DFT results

| Crystal | Symmetry | Method | Particle elongation (Gibbs–Wulff construction) | Degree of flatness of the equilibrium particle shape | Dominant facet family's share of the equilibrium crystal shape (ECS) area [%] | Average surface energy of the equilibrium crystal shape [J/m2] | E_f of a 5 nm nanoparticle [eV/atom] | Degree of sphericity of the equilibrium crystal habit |
|---|---|---|---|---|---|---|---|---|
| Gd1 Ni5 | #191 | r2SCAN | 1.09 | 1 | 32 | 2.08 | -0.061 | 0.98 |
| Cu3Au-type Ag3Au | - | r2SCAN+rVV10 | 1 | 1 | 48 | 1.284 | 0.113 | 0.95 |
| As1 Ba1 In1 | #62 | r2SCAN | 1 | 1.01 | 32 | 0.55 | -0.870 | 0.93 |
| Mn1 S8 Ti4 | #164 | r2SCAN+rVV10 | 1 | 3.6 | 63 | 0.38 | -1.387 | 0.70 |